Calculated properties

At the HSE06 level, LaSiH (Cmcm) shows a conventional cell volume of 213.8 Å³ and a number of formula units Z of 4. At the SevenNet-l3i5+D3(BJ) (machine-learned potential) level, C₂₀H₁₄N₂O₂ (P1̄, no. 2) shows a unit cell volume of 673.4 Å³ and a number of formula units Z of 2. At the PET-OMat-S (machine-learned potential) level, AlGa₂As₃ (I4̄m2, no. 119) shows a unit-cell volume (12 atoms) of 284.6 Å³. At the r2SCAN+rVV10 level, C15H13Br2ClN2O3 (P-1) shows a unit cell volume of 789.1 Å³ and a number of formula units Z of 2. According to revPBE, wurtzite SiGe has a volume of the conventional unit cell of 89.75 Å³ and a number of formula units Z of 2. At the r2SCAN level, Hf₇AlN₈ (P3m1, no. 156) shows a cell volume (Z = 1) of 185.0 Å³ and a volume per atom of 11.56 Å³. At the r2SCAN level, ReSc₂₃Se₂₄S₂₄ (P1, no. 1) shows a volume of the unit cell of 1544 Å³, a number of atoms in the cell of 72 and a volume per atom of 21.45 Å³. At the PBEsol+D3(BJ) level, ZnCdMg₂Se₄ (R3m, no. 160) shows a volume of the unit cell (hexagonal axes) of 476.8 Å³ and a number of atoms in the cell of 24. At the PBE level, SnPdNp (P6̄2m, no. 189) shows a cell volume V (9 atoms) of 203.4 Å³ and a volume per atom of 22.60 Å³. At the PBEsol level, Pt₅Ba₆O₁₅ (R32, no. 155) shows a unit cell volume (hexagonal axes) of 1193 Å³, a number of atoms in the cell of 78 and a volume per atom of 15.29 Å³. According to MACE-MPA-0 (machine-learned potential), Pb₂TiBaO₆ (P4mm, no. 99) has a conventional cell volume of 153.4 Å³, a number of formula units Z of 1 and a volume per atom of 15.34 Å³. According to r2SCAN, PmLiO₂ (P4/mmm, no. 123) has a unit cell volume (4 atoms) of 47.64 Å³. According to PET-OMat-S (machine-learned potential), BiTlNa₂Br₆ (R3, no. 146) has a unit cell volume (hexagonal axes, Z = 3) of 1072 Å³. At the PBEsol level, NiAl (Pnma) shows a cell volume of 95.57 Å³, a number of atoms in the cell of 8 and a volume per atom of 11.95 Å³. At the PBE level, VU₂ (P6/mmm, no. 191) shows a conventional cell volume of 52.32 Å³ and a number of atoms in the cell of 3. At the r2SCAN level, Bi₆Mg₅CaBa₃ (Cm, no. 8) shows a volume of the unit cell (Z = 2) of 1063 Å³. According to r2SCAN, half-Heusler IrTaGe has a cell volume (Z = 4) of 214.6 Å³. At the r2SCAN level, InPtGe (C2/m, no. 12) shows a cell volume V (12 atoms) of 227.8 Å³ and a volume per atom of 18.98 Å³. At the rVV10 level, InSbSSe2 (P3m1) shows a volume of the conventional unit cell of 132.5 Å³, a number of atoms in the cell of 5 and a volume per atom of 26.49 Å³. At the LAK level, Mo₃VTa₂ (P4/mmm, no. 123) shows a unit cell volume of 99.70 Å³ and a number of atoms in the cell of 6. At the SevenNet-0 (machine-learned potential) level, Al₂NiRu (P4/mmm, no. 123) shows a volume of the unit cell (4 atoms) of 51.81 Å³. At the HSE06 level, Ga₃Pd₂ (P3̄m1, no. 164) shows a unit-cell volume of 81.36 Å³, a number of atoms in the cell of 5 and a volume per atom of 16.27 Å³. According to r2SCAN, BaRuGa3 (Cmcm) has a conventional cell volume of 431.8 Å³ and a number of formula units Z of 4. According to PET-OMAD-S (machine-learned potential), TiMoPt2Al4 (Pmmm) has a cell volume V of 117.6 Å³, a number of atoms in the cell of 8 and a volume per atom of 14.70 Å³.